Calculated properties

formula, space group, method, result
Ru5Ir3, "Cmmm, #65", r2SCAN, average Bader volume of Ru 13.0 Å3; average Bader volume of Ir 15.1 Å3
Cu3Se8, R-3, r2SCAN, average Bader volume of Cu 12.1 Å3; average Bader volume of Se 23.8 Å3
CaTi4O8, "C2/m, #12", r²SCAN+U, average Bader volume of Ca 13.1 Å3; average Bader volume of Ti 7.5 Å3; average Bader volume of O 15.7 Å3
SrCo5P3, "Cmcm, #63", r2SCAN, average Bader volume of Sr 16.3 Å3; average Bader volume of Co 11.1 Å3; average Bader volume of P 15.3 Å3
CoPtGe4, "R-3m, #166", r2SCAN, average Bader volume of Co 12.6 Å3; average Bader volume of Pt 21.3 Å3; average Bader volume of Ge 16.0 Å3
Y2Pt2Al, Immm, r2SCAN, average Bader volume of Y 15.7 Å3; average Bader volume of Pt 29.8 Å3; average Bader volume of Al 12.9 Å3
Ca4Ru6O19, "I23, #197", r2SCAN, average Bader volume of Ca 13.2 Å3; average Bader volume of Ru 9.7 Å3; average Bader volume of O 13.7 Å3
Cs6PbCl8, "R-3, #148", r²SCAN+rVV10, average Bader volume of Cs 37.4 Å3; average Bader volume of Pb 23.9 Å3; average Bader volume of Cl 35.8 Å3
C6H6CuN2O4, "C2/c, #15", r²SCAN+rVV10, average Bader volume of Cu 9.2 Å3; average Bader volume of C 8.5 Å3; average Bader volume of O 15.2 Å3; average Bader volume of N 12.9 Å3; average Bader volume of H 5.0 Å3
K2Cd3F8, C2/m, r2SCAN, average Bader volume of K 20.2 Å3; average Bader volume of Cd 14.9 Å3; average Bader volume of F 16.9 Å3
Ca2Pt2ZnSn3, "Cm, #8", r2SCAN, average Bader volume of Ca 14.0 Å3; average Bader volume of Pt 26.8 Å3; average Bader volume of Zn 17.3 Å3; average Bader volume of Sn 25.1 Å3
La3AgC, C2/m, r2SCAN, average Bader volume of La 29.0 Å3; average Bader volume of Ag 32.8 Å3; average Bader volume of C 18.4 Å3